Simulation summary

## alpha-BeCl2 [Ibam]
MACE-MPA-0+D3(BJ) (machine-learned potential) results
volume of the conventional unit cell (Z = 4): 271.1 Å³

## defect chalcopyrite ZnGa2Se4 [I-4]
DFT (PBEsol) results
volume of the conventional unit cell (14 atoms): 329.3 Å³
volume per atom: 23.52 Å³

## NpGe3 [Pm-3m]
DFT (r2SCAN) results
volume of the conventional unit cell: 76.92 Å³
number of formula units Z: 1

## tetragonal TlPO4 [I-4]
r2SCAN+rVV10 results
volume of the conventional unit cell (12 atoms): 171.7 Å³
volume per atom: 14.31 Å³